DFT results

Calculations on O_i in RbTmO2 (rubidium thulium oxide) (R-3m, rhombohedral) with HSE06 (remark: 4f levels left out) yield a trap level Et − Ev (0/+) of 0.69 eV, a trap depth Ec − Et (0/+) of 4.47 eV, a trap level Et − Ev (2-/0) of 3.34 eV and a trap depth Ec − Et (2-/0) of 1.81 eV.
Calculations on Li_Sr in SrMg2S3 (strontium magnesium sulfide) (P-3m1, trigonal) with HSE06 yield a trap level Et − Ev (-/+) of 0.67 eV and a trap depth Ec − Et (-/+) of 2.87 eV.
Calculations on C on Si's site next to Hf on Si's site in β-Si3N4 (P63/m) with HSE06 (remark: some electrons of C_Si–Hf_Si(-4) may be the host's own; C_Si–Hf_Si(-4) may not be converged) yield a trap level Et − Ev (4-/3-) of 5.37 eV and a trap depth Ec − Et (4-/3-) of 0.40 eV.
Calculations on B on Zr's site in amorphous ZrO2 (mean over sites) with HSE06 (remark: this method failed its lab check; a learned potential made the glass; the carrier often lies away from the defect) yield a trap level Et − Ev (-/0) of 1.16 eV and a trap depth Ec − Et (-/0) of 4.05 eV.
With HSE06, we obtain for a Hf_Ge-Y_Ge pair in α-quartz GeO2 (P3_121, trigonal) (remark: Hf_Ge–Y_Ge(0) is lower with its parts further apart; Hf_Ge–Y_Ge(-1) is lower with its parts further apart) a trap level Et − Ev (-/0) of 2.18 eV and a trap depth Ec − Et (-/0) of 3.28 eV.
With HSE06, we obtain for S_N in chalcopyrite-type CuPN2 a trap level Et − Ev (-/+) of 2.38 eV and a trap depth Ec − Et (-/+) of 0.90 eV.
With HSE06, we obtain for W_i in YWN3 (yttrium tungsten nitride) (C2/c, monoclinic) (remark: further charges may be stable) a trap level Et − Ev (4+/6+) of 0.82 eV, a trap depth Ec − Et (4+/6+) of 2.55 eV, a trap level Et − Ev (3+/4+) of 0.85 eV, a trap depth Ec − Et (3+/4+) of 2.52 eV, a trap level Et − Ev (2+/3+) of 1.82 eV and a trap depth Ec − Et (2+/3+) of 1.55 eV.
With r2SCAN with HSE06 band edges, we obtain for Cu_i in 3R-LaCuO2 (remark: further charges may be stable) a trap level Et − Ev (0/+) of 2.70 eV, a trap depth Ec − Et (0/+) of 1.17 eV, a trap level Et − Ev (-/0) of 2.81 eV and a trap depth Ec − Et (-/0) of 1.05 eV.
Calculations on N_i in BeGeN2 (I-42d, tetragonal) with HSE06 yield a trap level Et − Ev (+/2+) of 0.46 eV, a trap depth Ec − Et (+/2+) of 4.00 eV, a trap level Et − Ev (0/+) of 2.08 eV, a trap depth Ec − Et (0/+) of 2.37 eV, a trap level Et − Ev (-/0) of 2.88 eV and a trap depth Ec − Et (-/0) of 1.58 eV.
Calculations on V_Mg in ordered Mg0.5Cd0.5Te (Pmn2_1, orthorhombic) with HSE06 (remark: further charges may be stable) yield a trap level Et − Ev (0/2+) of 0.47 eV, a trap depth Ec − Et (0/2+) of 1.88 eV, a trap level Et − Ev (2-/0) of 0.83 eV and a trap depth Ec − Et (2-/0) of 1.52 eV.
With r2SCAN, we obtain for Al on Sn's site next to Al on Sn's site in rutile SnO2 (P42/mnm) a trap level Et − Ev (-/0) of 0.02 eV and a trap level Et − Ev (2-/-) of 0.75 eV.
With r2SCAN with HSE06 band edges, we obtain for O vacancy in Bi6O8S (R-3) (site 6c at 0 0 0.4) (remark: further charges may be stable; The perfect crystal gains by a distortion that a defect or a carrier set off in another calculation, so it is probably unstable at 0 K, and these numbers are for the undistorted form) a trap level Et − Ev (0/2+) of 2.37 eV and a trap depth Ec − Et (0/2+) of 0.53 eV.